DFT results

Within r²SCAN, Sc3AlN (P63/mmc) is found to have a unit cell volume of 177.2 Å³ and a number of formula units Z of 2.
cubic perovskite caesium calcium fluoride (Pm-3m) was studied in r²SCAN, where its unit cell volume equals 92.43 Å³ and its number of atoms in the cell equals 5.
Sn2SiGe3 (Imm2) was studied in GFN1-xTB (tight binding), where its unit cell volume equals 318.5 Å³, its number of formula units Z equals 2 and its volume per atom equals 26.54 Å³.
BeSiS3 (P42/mnm) was studied in r²SCAN, where its unit cell volume equals 377.8 Å³, its number of formula units Z equals 4 and its volume per atom equals 18.89 Å³.
ordered Mg0.5Cd0.5CuO2 (Cmmm) was studied in SevenNet-0 (machine-learned potential), where its unit cell volume (16 atoms) equals 169.1 Å³.
CaZnGa4O8 (F-43m) was studied in HSEsol, where its unit cell volume (Z = 4) equals 603.1 Å³.
Ag3SnTe3 (P21/c) was studied in r2SCAN+rVV10, where its unit cell volume equals 855.7 Å³ and its number of atoms in the cell equals 28.
ordered Ta0.5Nb0.5Sb (Imm2) was studied in PET-MAD-S 1.6 (machine-learned potential), where its unit cell volume equals 171.1 Å³ and its number of atoms in the cell equals 8.
Na2TaNbO6 (C2) was studied in MACE-MPA-0 (machine-learned potential), where its unit cell volume equals 282.0 Å³ and its number of formula units Z equals 2.
Within GGA-PBEsol, HoIn3 (Pm-3m) is found to have a unit cell volume (4 atoms) of 94.84 Å³.
In2GaPAs2 (Imm2) was studied in vdW-DF-C09, where its unit cell volume (Z = 2) equals 310.9 Å³ and its volume per atom equals 25.90 Å³.
TiVGe2Si2 (C2) was studied in GGA-PBEsol, where its unit cell volume (Z = 2) equals 168.3 Å³.